Compound & Symmetry & Functional & Result \\
\hline
Tl$_{3}$Ce$_{2}$YS$_{6}$ & C2/m & r²SCAN+rVV10 & energy above the convex hull 3 meV per atom; cohesive energy 4.91 eV atom⁻¹; ρ$_{calc}$ 5.95 g/cm³; ΔH$_{f}$ (incl. SOC) -1.653 eV atom⁻¹ \\
C$_{12}$H$_{12}$F$_{5}$NO$_{4}$Ti & P$\bar{1}$ & r²SCAN+rVV10 & energy above the convex hull 385 meV per atom; cohesive energy 4.86 eV atom⁻¹; ρ$_{calc}$ 1.95 g/cm³ \\
Pb$_{4}$HgCl$_{8}$ & C2/m & r²SCAN+rVV10 & energy above the convex hull 105 meV per atom; cohesive energy 3.07 eV atom⁻¹; ρ$_{calc}$ 5.36 g/cm³; ΔH$_{f}$ (incl. SOC) -1.144 eV atom⁻¹ \\
K$_{2}$LaReO$_{6}$ & Fm$\bar{3}$m & DFT-r2SCAN & energy above the convex hull 35 meV per atom; cohesive energy 5.42 eV atom⁻¹; ρ$_{calc}$ 5.36 g/cm³; ΔH$_{f}$ (incl. SOC) -2.394 eV atom⁻¹ \\
C$_{9}$H$_{16}$B$_{9}$NO & P$\bar{1}$ & r²SCAN+rVV10 & energy above the convex hull 229 meV per atom; cohesive energy 4.90 eV atom⁻¹; ρ$_{calc}$ 1.32 g/cm³ \\
Ra$_{3}$CdNb$_{2}$O$_{9}$ & P$\bar{3}$m1 & DFT-r2SCAN & energy above the convex hull 0.0 meV per atom; cohesive energy 5.83 eV atom⁻¹; ρ$_{calc}$ 8.23 g/cm³; ΔH$_{f}$ (incl. SOC) -2.897 eV atom⁻¹ \\
Tl₂Ag₂USe₄ & C2/m, monoclinic & r²SCAN+rVV10 & energy above the convex hull 0.0 meV per atom; cohesive energy 3.87 eV atom⁻¹; ρ$_{calc}$ 8.39 g/cm³; ΔH$_{f}$ (incl. SOC) -0.738 eV atom⁻¹ \\
K$_{2}$LaInBr$_{6}$ & P2$_{1}$/c & r²SCAN+rVV10 & energy above the convex hull 67 meV per atom; cohesive energy 3.58 eV atom⁻¹; ρ$_{calc}$ 3.73 g/cm³ \\
Cs$_{2}$LiAsBr$_{6}$ & Fm$\bar{3}$m & r²SCAN+rVV10 & energy above the convex hull 24 meV per atom; cohesive energy 2.91 eV atom⁻¹; ρ$_{calc}$ 4.42 g/cm³ \\
Rb$_{2}$NbF$_{6}$ & P$\bar{3}$m1 & DFT-r2SCAN & energy above the convex hull 0.0 meV per atom; cohesive energy 4.73 eV atom⁻¹; ρ$_{calc}$ 4.15 g/cm³ \\
Eu$_{3}$V$_{2}$O$_{8}$ & C2 & DFT-r2SCAN & energy above the convex hull 22 meV per atom; cohesive energy 6.08 eV atom⁻¹; ρ$_{calc}$ 6.43 g/cm³ \\
Cs3Rb2AgCl6 & C2/m & r²SCAN+rVV10 & energy above the convex hull 73 meV per atom; cohesive energy 3.23 eV atom⁻¹; ρ$_{calc}$ 3.56 g/cm³ \\